formula  space group  functional  remark  total spin moment [μB per formula unit]
Pb$_4$Tl$_2$Co$_3$Ba  Cmcm, #63  PBE  another spin order may be lower  1.13
V$_3$O  P4/nmm, #129  r²SCAN  -  0.00
CrCsP$_2$Se$_7$  C2, #5  LDA  other calculations of this phase find no net moment  3.00
In$_2$CuAgSe$_4$  I$\bar{4}$, #82  r²SCAN  -  0.00
Ti$_2$B$_2$H$_3$  R$\bar{3}$m, #166  r²SCAN  -  0.00
Hg$_4$Ir  Im$\bar{3}$m, #229  r²SCAN  -  0.00
MnPd2In  Fm-3m  LDA (VWN)  -  4.15
Ga2ZrI6  R-3  r2SCAN+rVV10  -  0.00
BiRhGd  Pnma, #62  r²SCAN  -  0.00
ScCu$_3$S$_4$  I$\bar{4}$2m, #121  r²SCAN  -  1.71
Au$_3$Rh$_3$Sc$_2$  P4mm, #99  r2SCAN+rVV10  -  0.00
SnSrGe  Cmcm, #63  r²SCAN  -  0.00
NaSbSe$_2$  C2/c, #15  r²SCAN  -  0.00
MgCu$_2$P$_2$S$_6$  R3, #146  r²SCAN  -  0.00
FeSrBO$_4$  P6$_3$, #173  r2SCAN+U  -  0.00
SnZrO$_4$  P2/c, #13  HSE06  -  0.00
Ni$_2$Sb$_3$P  Pm, #6  r²SCAN  -  0.00
CeRbS$_2$  R$\bar{3}$m, #166  r²SCAN  -  1.0
Cu$_3$Gd$_3$Sb$_4$  I$\bar{4}$3d, #220  r²SCAN  the magnetic order is undecided  7.0
Lu2HgS4  P2/c  r2SCAN+rVV10  -  0.00
LaLiS$_2$  Fd$\bar{3}$m, #227  r²SCAN  -  0.00
VS  Cmcm  r²SCAN  -  0.00
D022 VPd3  I4/mmm  r²SCAN  other calculations of this phase find no net moment  1.24
tetragonal BiLaOS$_2$  -  r2SCAN+rVV10  -  0.00